PET-OMat-S+D3(BJ) (machine-learned potential) gives Zn<sub>3</sub>Cd<sub>2</sub>In<sub>2</sub>S<sub>8</sub> (F222, no. 22) a lowest optical phonon at the zone centre (negative if imaginary) of 39.88 cm⁻¹. r2SCAN predicts that Y3Cu4Ge2 (P-62m) (remark: metallic, and in good metals electrons carry most of the heat) has a bulk over shear modulus of 1.94, a longitudinal sound speed of 4.90 km/s, a transverse sound speed of 2.71 km/s, a mean sound speed of 3.02 km/s, a Debye temperature of 341 K and a minimum lattice thermal conductivity of 0.83 W/(m K). r2SCAN+rVV10 with HSE06 band edges gives a native sulfur interstitial in zirconium(IV) sulfide (R-3m, no. 166) (remark: further charges may be stable) a transition level above valence band (0/-2) of 1.59 eV and a transition level below conduction band (0/-2) of 0.04 eV. r2SCAN with spin–orbit coupling gives electrons in ZnIn2SnAs4 (I-42m) (remark: The undoped crystal's own electrons and holes change the coefficient by 10 μV/K or more up to 10¹⁸ per cm³ at 600 K and up to 10¹⁸ at 900 K, and the second set's often at heavier doping and lower temperature too. Those values hang on the gap, and on giving electrons and holes the same relaxation time. r2SCAN usually makes a gap too narrow. HSE06 gives these bands a gap of 0.49 eV) a highest power factor over relaxation time (300 K) of 0.45 ×10¹⁰ W/(m K² s), a highest power factor over relaxation time (600 K) of 1.7 ×10¹⁰ W/(m K² s) and a highest power factor over relaxation time (900 K) of 4.9 ×10¹⁰ W/(m K² s). r2SCAN+U gives KMn<sub>2</sub>O<sub>4</sub> (P-1, no. 2) a formation energy of -1.97 eV/atom. PBEsol gives Y2O2Te (I4/mmm) (remark: without LO-TO splitting) a highest zone-center phonon of 516 cm-1. r2SCAN+rVV10 gives BPN<sub>3</sub>H<sub>9</sub> (P2<sub>1</sub>/c, no. 14) an electron effective mass of 0.62 m_e. r2SCAN gives VZr<sub>2</sub>TiN<sub>4</sub> (Cmmm, no. 65) (remark: doubtful) a magnetic moment of 0.19 μB/atom. LDA predicts that the (100) surface of CdHg2SeTe2 (Imm2) (6.8 Å film) has a surface electron affinity of 4.44 eV. r2SCAN predicts that K<sub>12</sub>WO<sub>6</sub> (R-3, no. 148) has a density of 1.80 g/cm³, an energy above competing phases of 55 meV/atom, a cohesive energy of 3.10 eV/atom and a states at Fermi level of 0.29 per eV per atom. r2SCAN gives KLi<sub>6</sub>TaO<sub>6</sub> (R-3m, no. 166) a field gradient Vzz (K) of -1.60 ×10²¹ V/m², a field gradient's asymmetry (K) of 0.00, a quadrupole coupling size (K) of 2.34 MHz, a highest NQR line (K) of 1.17 MHz, a field gradient Vzz (Li) of 0.23 ×10²¹ V/m² and a field gradient's asymmetry (Li) of 0.29. r2SCAN predicts that Fe6Rh5Ir (Immm) has a site moments (Ir) of 1.00 μB. r2SCAN with HSE06 band edges gives an antimony dopant on a tin site in stannite CCdTS (I-42m, no. 121) a zero phonon line (hole capture at charge 0) of 0.71 eV, a relaxation energy (hole capture at charge 0) of 0.21 eV, a mean phonon energy (hole capture at charge 0) of 29 meV, a lower bound on the Huang Rhys factor (hole capture at charge 0) of 7.2, a classical barrier to nonradiative capture (hole capture at charge 0) of 0.30 eV and an emission peak if radiative (hole capture at charge 0) of 0.50 eV. r2SCAN+rVV10 predicts that RbCu<sub>2</sub>HfCl<sub>8</sub> (P-1, no. 2) has a sizes of spin moments (with spin-orbit coupling, Cu) of 0.34 μB. r2SCAN gives Li3UN3 (Pm-3m) a magnetic moment of 0.00 μB/atom. r2SCAN gives Bi<sub>3</sub>InO<sub>7</sub> (C222<sub>1</sub>, no. 20) a nearest neighbours (In–O) of 2.15 Å and a nearest neighbours (Bi–O) of 2.16 Å. r2SCAN gives Fe3NiB2 (Fmm2) a magnetic moment of 1.23 μB/atom. r2SCAN+U gives K<sub>2</sub>BaNpO<sub>5</sub> (Immm, no. 71) a largest spin moment within a sphere of 1.03 μB. r2SCAN+rVV10 predicts that La<sub>6</sub>C<sub>2</sub>N (C2/m, no. 12) has a states at the Fermi level per eV per atom of its element (La 5d) of 0.75, a states at the Fermi level per eV per atom of its element (La 4f) of 0.079, a states at the Fermi level per eV per atom of its element (C 2p) of 0.11 and a states at the Fermi level per eV per atom of its element (N 2p) of 0.070. r2SCAN+rVV10 predicts that melt-quenched amorphous Al<sub>21.7</sub>Hf<sub>15.9</sub>Si<sub>4.2</sub>O<sub>29.1</sub>N<sub>29.1</sub> (remark: a learned potential made the glass) has a mean Born charge (Al) of 2.84 e, a mean Born charge (Hf) of 4.58 e, a mean Born charge (N) of -2.76 e, a mean Born charge (O) of -2.31 e and a mean Born charge (Si) of 3.21 e. r2SCAN predicts that Ca<sub>4</sub>As<sub>2</sub>S (I-42d, no. 122) (at 300 kelvin) has a median free path (heat carriers) of 7.7 nm, a median speed (heat carriers) of 2.4 km/s and a median lifetime (heat carriers) of 3.1 ps. r2SCAN+rVV10 with HSE06 band edges predicts that a sulfur monovacancy in antimony sulfide (C2/m, no. 12) (site multiplicity 4, Wyckoff letter i, coordinates 0.43, 0, 0.15) (remark: further charges may be stable) has a zero phonon line (hole capture at charge -2) of 1.11 eV, a relaxation energy (hole capture at charge -2) of 0.28 eV, an emission peak if radiative (hole capture at charge -2) of 0.82 eV and an emission width at 300 K (hole capture at charge -2) of 0.29 eV. r2SCAN+U shifted to the HSE06 gap predicts that MgNb4VO12 (P1) has a theoretical onset above band gap of 0.05 eV, an onset of direct absorption at 10 per μm of 1.69 eV, a direct absorption at 589 nm of 9.8 per μm and an efficiency of an ideal solar cell 0.5 μm thick by direct absorption of 31.2 %. r2SCAN predicts that La<sub>4</sub>Zn<sub>2</sub>N (Fd-3m, no. 227) (remark: the magnetic order is undecided) has a magnetic moment of 0.12 μB/atom. r2SCAN predicts that Ti<sub>4</sub>AuSiN<sub>2</sub> (P-6m2, no. 187) has a mean Bader basin volume (Ti) of 9.3 Å³, a mean Bader basin volume (Au) of 22.9 Å³, a mean Bader basin volume (Si) of 20.0 Å³ and a mean Bader basin volume (N) of 11.3 Å³. r2SCAN predicts that Rb<sub>2</sub>YZn<sub>3</sub>F<sub>12</sub> (R-3m, no. 166) has a mean Bader charge (Rb) of 0.94 e, a mean Bader charge (Y) of 2.39 e, a mean Bader charge (Zn) of 1.63 e and a mean Bader charge (F) of -0.76 e. r2SCAN+U and HSE06 predicts that Sr<sub>6</sub>Mn<sub>5</sub>O<sub>15</sub> (R32, no. 155) has a highest polar longitudinal frequency of 726 cm-1. r2SCAN+rVV10 predicts that Sr<sub>2</sub>MgAs<sub>2</sub> (Cmc2<sub>1</sub>, no. 36) has a highest mode slope of 7.6 cm-1/GPa, a highest mode Gruneisen parameter of 1.15, a least Gruneisen parameter of modes from 50 cm-1 of 0.4 and a bulk modulus of 43 GPa. r2SCAN gives VAlGe (P3<sub>2</sub>12, no. 153) an elastic constant (C11) of 248 GPa, an elastic constant (C12) of 45.6 GPa, an elastic constant (C13) of 50.5 GPa, an elastic constant (C33) of 286 GPa, an elastic constant (C44) of 57.6 GPa and an elastic constant (C15) of -3.9 GPa. r2SCAN gives CaRu<sub>2</sub>GeAs (I4mm, no. 107) an elastic constant (C11) of 220 GPa, an elastic constant (C12) of 86.6 GPa, an elastic constant (C13) of 72.2 GPa, an elastic constant (C33) of 150 GPa, an elastic constant (C44) of 51.7 GPa and an elastic constant (C66) of 94.3 GPa. r2SCAN predicts that Ca<sub>5</sub>Mg<sub>2</sub>Zn (Pbam, no. 55) (remark: metallic, and in good metals electrons carry most of the heat) has a bulk over shear modulus of 1.76, a longitudinal sound speed of 4.61 km/s, a transverse sound speed of 2.62 km/s, a mean sound speed of 2.91 km/s, a Debye temperature of 272 K and a minimum lattice thermal conductivity of 0.54 W/(m K). r2SCAN gives Ti<sub>2</sub>PdC (P6<sub>3</sub>/mmc, no. 194) a mean Bader basin volume (Ti) of 9.3 Å³, a mean Bader basin volume (Pd) of 21.1 Å³ and a mean Bader basin volume (C) of 12.6 Å³.